DFT results

Crystal	Space group	Case	Method	Remark	Result
La4PtBr5	P-1	-	r²SCAN+rVV10	-	shortest La–Pt bond length 2.72 Å; shortest La–Br bond length 3.05 Å
NbO2I	Pnma	electron carriers	HSE06+SOC	-	Seebeck coefficient at 900 K and a carrier concentration of 1e+18 cm⁻³ -702 μV/K; Seebeck coefficient at 900 K and a carrier concentration of 1e+19 cm⁻³ -505 μV/K; Seebeck coefficient at 900 K and a carrier concentration of 1e+20 cm⁻³ -315 μV/K; Seebeck coefficient at 900 K and a carrier concentration of 1e+21 cm⁻³ -162 μV/K
Fr2NaMoF6	Fm-3m	-	r²SCAN+U	-	asymptotic Curie temperature -1.2 K
MgP2O6	C2/c	-	r2SCAN	-	bulk modulus 67 GPa
Pr3HfAs2F7	P-3	-	r2SCAN	-	formation energy -3.55 eV per atom
InGaTe	R-3m	-	r²SCAN+rVV10	-	energy barrier for interlayer sliding 2.35 meV/Å²
film of ThTe(110) on cubic GaN(110)	-	-	r²SCAN+rVV10	-	minimum atom–atom distance between film and substrate 2.22 Å; interface dipole Δ -1.45 eV
3C-SiC	F-43m	H on C's site, in the growth that favours it most	r²SCAN with HSE06 band edges	further charges may be stable	formation energy at the VBM for charge state +3 1.06 eV; formation energy at the VBM for charge state +2 2.02 eV; formation energy at the VBM for charge state +1 2.96 eV; formation energy at the VBM for charge state 0 5.05 eV; formation energy at the VBM for charge state -1 7.84 eV
DyFeB4	Pbam	-	r2SCAN	4f moments left out	relative change in magnetic moment per unit volumetric strain, (dM/M)/(dV/V) 2.88; K 197 GPa
ordered Mg0.5Zn0.5S0.75Te0.25	P3m1	neutral fluorine interstitial (F_i), 32 atoms per supercell, pure elements as reference	PBEsol	-	energy of formation -3.96 eV
Tl2CuCdF6	I4/mmm	-	r2SCAN	-	Cu spin moment magnitude (with SOC) 0.77 μB
C15H12Br2N2O3	Cc	vacant bromine site (Va_Br), 4a site at x = 0.09, y = 0.27, z = 0.56, in equilibrium with the competing phases the host would decompose into	r²SCAN+rVV10 with HSE06 band edges	-	formation energy at the VBM for charge state +1 2.32 eV; formation energy at the VBM for charge state 0 1.68 eV; formation energy at the VBM for charge state -1 4.39 eV
ScZrPt4Ga2	P-6m2	-	r2SCAN	-	interband contribution to ε2 at 0.5 eV 59; interband contribution to ε2 at 0.75 eV 35; interband contribution to ε2 at 1 eV 18; interband contribution to ε2 at 1.25 eV 14; interband contribution to ε2 at 1.5 eV 15; interband contribution to ε2 at 2 eV 13
VGaO2	R-3m	-	r2SCAN	doubtful: the cells may be in different spin or electronic states, so their differences needn't come from the stated change	formation energy -1.88 eV per atom
Rb2K2HgSb2	R-3m	-	r²SCAN+rVV10	-	convex hull distance ΔE_hull 0.0 meV atom⁻¹; E_coh 1.95 eV per atom; mass density 3.62 g/cm3; E_form (SOC) -0.556 eV per atom
C10H12ClNO2	P-1	-	r²SCAN+rVV10	-	nitrogen 2p occupation number per atom 3.7; occupied N 2p band centre relative to the VBM -5.64 eV; chlorine 3p occupation number per atom 5.1; occupied Cl 3p band centre relative to the VBM -3.79 eV
BaYCl5	C2/c	-	r²SCAN+rVV10	-	electron density-of-states effective mass 3.6 m0; Nc at room temperature 1.7e+20 cm⁻³; energy separation between the two lowest conduction bands 0.09 eV; hole effective mass 5.6 m0; DOS effective mass m*_DOS (holes) 10 m0; Nv at room temperature 8.2e+20 cm⁻³
MgCaTe2	P4/mmm	-	LDA	-	formation energy -1.28 eV per atom
MoGaAl4	Cmc21	-	r2SCAN	-	CIE L* 79; CIE a* 1; color parameter b* -4; CIELAB chroma C* 5
ZrTi2V	P4/mmm	-	r2SCAN	-	magnon velocity (minimum) 19 km/s
wurtz-stannite Cu2CdSiSe4	-	300 K	r2SCAN	-	median mean free path of heat-carrying phonons 140 nm; median heat-carrier speed 1.9 km/s; median relaxation time of heat-carrying phonons 59 ps
KPb2NpCl8	P2/m	-	r²SCAN+rVV10	-	Nv at room temperature 7.7e+20 cm⁻³; energy separation to the next valence band of the same spin 0.08 eV; energy offset to the valence-band maximum of the other spin channel 1.90 eV
Cs2MgTiTe4	Fddd	-	r²SCAN+rVV10	-	Bader volume averaged over Cs sites 42.1 Å³; Bader volume averaged over Mg sites 7.1 Å³; Bader volume averaged over Ti sites 12.5 Å³; Bader volume averaged over Te sites 56.1 Å³
Sr5As3H	P63/mcm	-	HSE06	-	calculated largest spacing between adjacent energy levels near the Fermi level 1.281 eV; calculated E_LUMO − E_HOMO 1.281 eV